First-principles data

Task: estimate the PET-OMat-S (machine-learned potential) result for Mg2Cu3In (Cmmm).
Answer: unit cell volume 191.2 Å³ and number of formula units Z 2

Task: estimate the DFT-PBEsol result for MoPtAl (#65).
Answer: unit cell volume 179.8 Å³ and number of formula units Z 4

Task: estimate the DFT-r2SCAN result for MnPdAu (Imm2).
Answer: unit cell volume (Z = 2) 94.56 Å³

Q: What does HSE12 give for Lu2HfN3 (P-3m1)?
A: The unit cell volume is 75.84 Å³, the number of atoms in the cell is 6 and the volume per atom is 12.64 Å³.

Task: estimate the PW91 result for In₂AlN₃ (#71).
Answer: unit cell volume 138.8 Å³ and number of atoms in the cell 12

Task: estimate the DFT (LDA) result for TiZn₂Sn (#123).
Answer: unit cell volume (Z = 1) 62.42 Å³

Task: estimate the r2SCAN+U result for Li2CrCl3F (C2/m).
Answer: unit cell volume 506.8 Å³, number of atoms in the cell 28 and volume per atom 18.10 Å³

Task: estimate the PET-OMAD-S (machine-learned potential) result for CsLiF2 (P4/mmm).
Answer: unit cell volume (4 atoms) 82.73 Å³

Task: estimate the DFT-r2SCAN result for CsCl-type NiHf.
Answer: unit cell volume 31.37 Å³, number of formula units Z 1 and volume per atom 15.69 Å³

Task: estimate the DFT-r2SCAN result for MnFe₂Co (#139).
Answer: unit cell volume 93.92 Å³ and number of atoms in the cell 8

Q: What does LAK give for LiCu₃ZrTe₄ (#215)?
A: The unit cell volume is 249.6 Å³, the number of atoms in the cell is 9 and the volume per atom is 27.73 Å³.

Task: estimate the SevenNet-0 (machine-learned potential) result for LiAgIn₂Se₄ (#5).
Answer: unit cell volume 448.8 Å³ and number of atoms in the cell 16

Q: What does DFT-HSE06 give for CrUO4 (Pbcn)?
A: The unit cell volume is 290.4 Å³, the number of formula units Z is 4 and the volume per atom is 12.10 Å³.

Q: What does SevenNet-l3i5 (machine-learned potential) give for antiperovskite Sc₃AlC (#221)?
A: The unit cell volume is 91.85 Å³, the number of formula units Z is 1 and the volume per atom is 18.37 Å³.

Task: estimate the DFT (LDA) result for AgMnSe₂ (#122) (remark: not the ground state).
Answer: unit cell volume 351.1 Å³, number of atoms in the cell 16 and volume per atom 21.94 Å³

Task: estimate the DFT-r2SCAN result for Ba₂PdPtZn₆ (#225).
Answer: unit cell volume (40 atoms) 935.2 Å³

Q: What does DFT-HSE06 give for Ag2BeGeO4 (I-4)?
A: The unit cell volume is 189.8 Å³ and the number of atoms in the cell is 16.

Task: estimate the r2SCAN+SOC result for ZrNbGe (I4/mmm).
Answer: unit cell volume (12 atoms) 223.6 Å³

Q: What does MACE-MPA-0 (machine-learned potential) give for Sr₂ZrTiO₆ (#99)?
A: The unit cell volume is 137.7 Å³ and the number of formula units Z is 1.

Q: What does vdW-DF-cx give for strontium lithium nitridoaluminate (#2)?
A: The unit cell volume (Z = 4) is 415.1 Å³.

Task: estimate the DFT-HSE06 result for copper nitride (#221).
Answer: unit cell volume 55.60 Å³, number of formula units Z 1 and volume per atom 13.90 Å³

Task: estimate the PET-OMat-S (machine-learned potential) result for CrSO₆ (#99).
Answer: unit cell volume (Z = 1) 109.9 Å³ and volume per atom 13.74 Å³

Task: estimate the DFT-r2SCAN result for Li₄Cu₂NiO₅ (#12).
Answer: unit cell volume (24 atoms) 211.7 Å³

Task: estimate the PW91 result for RhPtAl₂ (#123).
Answer: unit cell volume 56.88 Å³ and number of atoms in the cell 4

Q: What does DFT-r2SCAN give for monteponite (cadmium oxide)?
A: The unit cell volume (8 atoms) is 105.4 Å³ and the volume per atom is 13.18 Å³.

Task: estimate the DFT-PBEsol result for lead zirconate (#161).
Answer: unit cell volume (hexagonal axes) 426.5 Å³, number of atoms in the cell 30 and volume per atom 14.22 Å³

Q: What does DFT-r2SCAN give for W₂RuPd₂Si₄ (#156)?
A: The unit cell volume is 147.7 Å³ and the number of formula units Z is 1.

Task: estimate the DFT-r2SCAN result for Mg₄Zn₂Te₃S₃ (#1).
Answer: unit cell volume 315.5 Å³, number of atoms in the cell 12 and volume per atom 26.29 Å³

Task: estimate the MACE-MPA-0 (machine-learned potential) result for FeAg₂CuO₄ (#10).
Answer: unit cell volume 100.8 Å³, number of atoms in the cell 8 and volume per atom 12.61 Å³

Task: estimate the r2SCANh result for orthorhombic perovskite ScVO₃.
Answer: unit cell volume (Z = 4) 204.8 Å³ and volume per atom 10.24 Å³

Q: What does DFT-HSE06 give for Nb₂SbO₇F (#65)?
A: The unit cell volume is 261.2 Å³ and the number of atoms in the cell is 22.

Task: estimate the OFR2 result for Sc₂PBi (#194).
Answer: unit cell volume 176.9 Å³ and number of atoms in the cell 8